When BiPO4 (P21/m) (at 600 K) is calculated with r2SCAN meta-GGA, the frequency at which the normalised accumulated lattice thermal conductivity for 100 nm crystallites reaches 50% is 61 cm^-1 and the frequency at which the normalised accumulated lattice thermal conductivity for 100 nm crystallites reaches 90% is 528 cm^-1.
We ran r2SCAN meta-GGA on Y4GaC2S (P-6m2) and found that its mean imaginary dielectric constant ε₂ due to interband transitions at wavelengths of 800 to 2500 nm is 12.
When the Sn$_3$Y$_5$(101) surface (I4/mcm, tetragonal) (8.1 Å film) is calculated with DFT-LDA, the average DOS within approximately ±0.2 eV of the Fermi level is 1.196 states/eV per atom.
When Sr3MgRe2N6 (P-3m1) is calculated with r2SCAN meta-GGA, the electron effective mass is 0.92 m_0.
We ran r2SCAN meta-GGA on Ta4AlB (P4/mcc) and found that its shortest Ta–B distance is 2.44 Å and its shortest Al–Al distance is 2.51 Å.
We ran HSE06 hybrid DFT on Cs3AuF7 (P4/mbm) and found that its calculated smallest direct gap is 2.13 eV and its calculated energy gap including spin-orbit interaction is 2.09 eV.
We ran HSE06 hybrid DFT on zinc-blende InP (F-43m) and found that its lattice constant a is 5.900 Å, its calculated density is 4.715 g cm⁻³, its ⟨d$_{NN}$⟩ is 2.555 Å, its minimum first-shell distance around P is 2.555 Å and its longest P–neighbour distance in the first coordination sphere is 2.555 Å. When it is measured, a = 5.869 Å (cubic) and the density is 4.8 g/cm³ (given as specific gravity).
When an isolated sheet of ScLiI$_4$ (C2/m, monoclinic) (1 layer) is calculated with HSE06+BSE, the binding energy E$_{bind}$ of the lowest momentum-direct exciton is 1.292 eV and the lowest optically allowed excitonic transition energy is 2.040 eV.
We ran DFT (PBEsol) on Hf2Ti2O (P4/mmm) (+1% uniaxial strain along [110]) and found that its mean atomic volume is 15.7 A^3/atom.
When the LaTe/AlN (000$\bar{1}$) interface is calculated with r2SCAN meta-GGA, the interfacial energy σ is 1.73 J/m2.
When Ir$_2$Zr$_2$Mg (Immm, orthorhombic) is calculated with r2SCAN meta-GGA, the absorption cross section per unit volume of a small sphere in water from 400 to 700 nm is 13 μm²/μm³ and the absorption cross section per unit volume of a small sphere in water from 700 to 1350 nm is 5.8 μm²/μm³.
We ran r²SCAN+rVV10 with HSE06 band edges on Pt$_3$Ge (101) on top of BaSnO$_3$ (100) (remark: this method failed a lab check: a barrier's change between two metals on one substrate) and found that its electron Schottky barrier is 0.135 eV and its hole Schottky barrier is 2.45 eV.
When Rh$_5$IrTi$_2$ (I4/mmm, tetragonal) is calculated with PET-OMAD-S (machine-learned potential), the formation enthalpy is -0.66 eV/atom.
When ordered Ta$_{0.5}$Nb$_{0.5}$W$_7$ (Cmmm, orthorhombic) is calculated with r2SCAN meta-GGA, the Ta-site V$_{zz}$ is -3.82 ×10²¹ V/m², the (V$_{xx}$ − V$_{yy}$)/V$_{zz}$ at the Ta site is 0.63, the magnitude of the Ta quadrupole coupling constant is 293 MHz, the highest nuclear quadrupole resonance frequency of tantalum is 60.2 MHz, the Nb-site V$_{zz}$ is -1.51 ×10²¹ V/m² and the (V$_{xx}$ − V$_{yy}$)/V$_{zz}$ at the Nb site is 0.64.
We ran HSE06 hybrid DFT on MoTl$_2$Cl$_2$F$_4$ (C2/m, monoclinic) and found that its largest absolute integrated magnetization in any Mo atomic sphere is 1.05 Bohr magnetons.
When hole self-trapping in Sr$_3$WO$_6$ (tristrontium tungstate) (R$\bar{3}$, rhombohedral) is calculated with r2SCAN meta-GGA, the energy gain upon self-trapping is 0.86 eV, the level position above the VBM is 2.30 eV and the structural distortion energy ΔE$_{dist}$ is 1.44 eV.
When AlBiS2 (P2/c) is calculated with SCAN (remark: doubtful: it includes the strain energy of another functional's geometry), the formation enthalpy is -0.88 eV/atom.
We ran DFT (PBEsol) on BiAg$_2$NaBr$_3$Cl$_3$ (P1, triclinic) and found that its Voigt–Reuss–Hill shear modulus is 5.37 GPa, its VRH Young's modulus is 14.81 GPa, its highest zone-center phonon frequency of the computed cell is 228.4 cm^-1, its ΔE$_{mix}$ vs. R3 NaAg$_2$BiBr$_6$ and R3 NaAg$_2$BiCl$_6$ is 3.053 meV atom⁻¹, its VRH Poisson's ratio is 0.379 and its polycrystalline longitudinal sound velocity is 2.397 km s⁻¹.
We ran r2SCAN meta-GGA on AlY$_2$Li$_3$S$_6$ (C2/m, monoclinic) and found that its convex hull distance ΔE$_{hull}$ is 67 meV atom⁻¹, its cohesive energy per atom is 4.70 eV/atom and its calculated density is 3.03 g cm⁻³.
When Sr2Pb3 (P4/mbm) is calculated with PBEsol+SOC, the resistivity at 300 K with current parallel to a is 82 μΩ cm and the resistivity parallel to c at 300 K is 94 μΩ cm.
When Fe4RhPt (F-43m) is calculated with r2SCAN meta-GGA, the CIE 1976 lightness is 80, the CIELAB a* is 3, the CIELAB b* is -3 and the C*$_{ab}$ is 4.
We ran DFT-LDA on CoFeEuP$_2$ (I$\bar{4}$m2, tetragonal) and found that its total magnetic moment per atom is 1.35 μ_B/atom.
When Na$_3$Bi (sodium bismuthide) (P$\bar{3}$c1, trigonal) is calculated with r²SCAN+rVV10, the formation enthalpy is -0.50 eV/atom. Experiment gives Na3Bi (P63/mmc) a formation enthalpy of -190.5 kJ/mol.
We ran HSE06 hybrid DFT on HfLi$_2$N$_2$ (P$\bar{3}$m1, trigonal) and found that its calculated energy gap is 2.93 eV.
We ran r²SCAN+U on Li3MnF5 (P-1) and found that its convex hull distance ΔE$_{hull}$ is 59 meV atom⁻¹ and its calculated density is 3.08 g cm⁻³.
We ran r2SCAN meta-GGA on wurtzite aluminum nitride (P6$_3$mc, hexagonal) and found that its electron effective mass is 0.32 m_0.
We ran HSE06 hybrid DFT on Cu$_2$Ba$_5$S$_6$ (Pbam, orthorhombic) and found that its calculated smallest direct gap is 1.96 eV and its calculated energy gap including spin-orbit interaction is 1.96 eV.
We ran r2SCAN meta-GGA on the 193Ir Mössbauer spectrum of Ni3IrGe4 (Pm) and found that its isomer shift at Ir nuclei with respect to a metallic Ir absorber is -0.30 mm/s.
When C16 copper dialuminide is calculated with DFT (PBEsol), the total magnetic moment per atom is 0.00 μ_B/atom.
When a vacant antimony site in ordered In$_{0.5}$Al$_{0.5}$Sb (I$\bar{4}$2d, tetragonal) (in the growth that favours it most) is calculated with r²SCAN+rVV10 with HSE06 band edges (remark: further charges may be stable), the defect formation energy at the valence band maximum (q = +3) is 2.59 eV, the defect formation energy at the valence band maximum (q = +2) is 2.72 eV, the defect formation energy at the valence band maximum (q = +1) is 2.09 eV, the defect formation energy at the valence band maximum (q = 0) is 2.74 eV, the defect formation energy at the valence band maximum (q = -1) is 3.21 eV and the defect formation energy at the valence band maximum (q = -2) is 4.38 eV.
When a randomly mixed alloy of PtCu$_{0.75}$Fe$_{2.25}$ (Pm$\bar{3}$m, cubic) is calculated with r2SCAN meta-GGA, the site-averaged size of the atomic-sphere spin moment on platinum is 0.36 Bohr magnetons, the site-averaged size of the atomic-sphere spin moment on iron is 3.13 Bohr magnetons and the site-averaged size of the atomic-sphere spin moment on copper is 0.09 Bohr magnetons.
When PtBa$_2$Si (P2$_1$/m, monoclinic) is calculated with r2SCAN meta-GGA, the ε″ (interband, 3 eV) is 8.6 and the ε″ (interband, 5 eV) is 5.4.